DFT results

formula  theory  remark  result
1L-In2Se3-oct/1L-HfNI  HSE06 with r2SCAN's spin-orbit shift  unreliable, as it has next to no gap  computed E_g(HfNI) 1.367 eV; computed E_g(In2Se3-oct) 1.504 eV
1L-Mo0.25W0.75S2/1L-WTeS  HSE06 with r2SCAN's spin-orbit shift  -  computed E_g(WTeS) 1.649 eV; computed E_g(Mo0.25W0.75S2) 2.048 eV